DFT results

* Sc₄Bi₃Se in Cmmm, No. 65: r2SCAN meta-GGA phonon energy below which half of the resistivity at 77 K lies 16 meV
* PaPt3 in P63/mmc: PBEsol with spin–orbit coupling phonon energy below which half of the resistivity at 77 K lies 9.4 meV
* YPdGa₂ in Cmcm, No. 63: r2SCAN meta-GGA phonon energy below which half of the resistivity at 77 K lies 12 meV
* CaPdIn₄ in Cmcm, No. 63: r2SCAN meta-GGA phonon energy below which half of the resistivity at 77 K lies 8.2 meV
* C15 CaPt₂: r2SCAN meta-GGA phonon energy below which half of the resistivity at 77 K lies 9.5 meV
* Mg₃Pt₂Au in P4/mmm, No. 123: r2SCAN meta-GGA phonon energy below which half of the resistivity at 77 K lies 7.5 meV